[DFT-LDA] Zr2Se3S (Cm), sheet, 2 layers: cleavage energy Ecl = 0.25 J m⁻²
[DFT-LDA] ordered Bi₂S₁.₅Te₁.₅ (Cm), two-dimensional crystal, 1L nanosheet: cleavage energy Ecl = 0.34 J m⁻²
[rev-vdW-DF2] 2H-TaS2 (P63/mmc), sheet, 4 layers: cleavage energy Ecl = 0.44 J m⁻²
[rev-vdW-DF2] 3R-WS₂, two-dimensional crystal, 2-layer stack: cleavage energy Ecl = 0.40 J m⁻²
[DFT-LDA] 3R-MoSe2 (R3m), sheet, 4 layers: cleavage energy Ecl = 0.32 J m⁻²
[PBE+D3(BJ)] ordered W₀.₅Mo₀.₅Te₂ (Cm), two-dimensional crystal, 3-layer stack: cleavage energy Ecl = 0.60 J m⁻²
[DFT-LDA] SnHfO3 (R-3), sheet, 1 layer: cleavage energy Ecl = 0.28 J m⁻²
[r²SCAN+D3(BJ)-ATM] WSSe (Pm), two-dimensional crystal, 2-layer stack: cleavage energy Ecl = 0.34 J m⁻²
[r²SCAN+D3(BJ)-ATM] TiGePTe₂ (R3m), two-dimensional crystal, 1L nanosheet: cleavage energy Ecl = 0.35 J m⁻²
[PBE+D3(BJ)] α-SnO (P4/nmm), sheet, 3 layers: cleavage energy Ecl = 0.58 J m⁻²
[rVV10] WSeTe (P6₃mc), two-dimensional crystal, 3-layer stack: cleavage energy Ecl = 0.53 J m⁻²
[PBE+D3(BJ)] Zr₂TiSnN₄Cl₄ (Fmm2), two-dimensional crystal, 3-layer stack: cleavage energy Ecl = 0.25 J m⁻²
[r²SCAN+D3(BJ)] MoSeTe (Pmn2₁), two-dimensional crystal, 4-layer stack: cleavage energy Ecl = 0.38 J m⁻²
[SevenNet-0+D3(BJ) (machine-learned potential)] SnPtS₂Se₂ (C2/m), two-dimensional crystal, 2-layer stack: cleavage energy Ecl = 0.41 J m⁻²
[vdW-DF-C09] WMoS₂Te₂ (Cm), two-dimensional crystal, 1L nanosheet: cleavage energy Ecl = 0.60 J m⁻²
[PBE+D3(BJ)] Sb2S3 (P-3m1), sheet, 1 layer: cleavage energy Ecl = 0.32 J m⁻²
[PBE+D3(BJ)] ZnPS₃ (C2/m), two-dimensional crystal, 3-layer stack: cleavage energy Ecl = 0.33 J m⁻²
[PBE+D3(BJ)] InS (P6₃/mmc), two-dimensional crystal, 4-layer stack: cleavage energy Ecl = 0.30 J m⁻²
[rVV10] BN (P-6m2), two-dimensional crystal, 2-layer stack: cleavage energy Ecl = 0.47 J m⁻²
[PET-MAD-S 1.6+D3(BJ) (machine-learned potential)] TiSn₂S₆ (C2/m), two-dimensional crystal, 2-layer stack: cleavage energy Ecl = 0.36 J m⁻²
[rev-vdW-DF2] ZrSn3S8 (C2/m), sheet, 2 layers: cleavage energy Ecl = 0.30 J m⁻²
[PBE+D3(BJ)] FeNbSe₄ (Cm), two-dimensional crystal, 1L nanosheet: cleavage energy Ecl = 0.51 J m⁻²
[rev-vdW-DF2] orthorhombic GeS (Pnma), sheet, 3 layers (remark: doubtful): cleavage energy Ecl = 0.49 J m⁻²
[PBE+D3(BJ)] TeSeO₆ (C2), two-dimensional crystal, 2-layer stack: cleavage energy Ecl = 0.24 J m⁻²